DFT results

AgRhSr2N in P4/mmm by LDA → volume of the conventional unit cell (Z = 1) 103.1 Å³
Al3Cu in Cmcm by r²SCAN → conventional cell volume 253.4 Å³, number of formula units Z 4
InNi2La2 in Pbam by r²SCAN → unit-cell volume 457.4 Å³, number of atoms in the cell 20
Sn3Co13 in Pm-3m by PBEsol → unit cell volume (Z = 1) 193.0 Å³, volume per atom 12.06 Å³
Li3AsSe4 in I-42m by r2SCAN+rVV10 → unit cell volume 375.2 Å³, number of formula units Z 2, volume per atom 23.45 Å³
Pd4Pr2P3 in I-4m2 by r²SCAN → unit cell volume (Z = 2) 333.7 Å³, volume per atom 18.54 Å³
VTaN2 in P-6m2 by SCAN → unit cell volume 38.65 Å³, number of atoms in the cell 4, volume per atom 9.663 Å³
ReIn in P6/mmm by AM05 → cell volume V (6 atoms) 120.1 Å³
Mo2CuYO8 in P-1 by PET-OMat-S (machine-learned potential) → unit cell volume (12 atoms) 157.8 Å³
Ag3CuO2 in R-3m by PBE → volume of the unit cell (hexagonal axes) 309.8 Å³, number of formula units Z 3, volume per atom 17.21 Å³
Zn4ZrY3 in P4/mmm by r²SCAN → volume of the unit cell (8 atoms) 171.8 Å³, volume per atom 21.48 Å³
Tl2MgY3 in P-3m1 by PBEsol → cell volume (6 atoms) 155.4 Å³, volume per atom 25.90 Å³
silicon dioxide in C2/c by PBE → unit-cell volume 344.6 Å³, number of atoms in the cell 24
GaCd2AgTe4 in Pm by PBEsol → unit cell volume (Z = 1) 257.0 Å³
SrLi2In2P2 in R-3m by r²SCAN → unit cell volume (hexagonal axes) 456.9 Å³, number of atoms in the cell 21
AlGa2BAs4 in R3m by HSE06 → volume of the conventional unit cell (hexagonal axes, Z = 3) 493.9 Å³